| Formula | Method | Minimum interfacial distance [Å] | Interfacial dipole [eV] |
|---|---|---|---|
| YMg(110) on an AlInN₂(100) [wurtzite (11-20)] substrate | r2SCAN+rVV10 | 2.10 | 0.256 |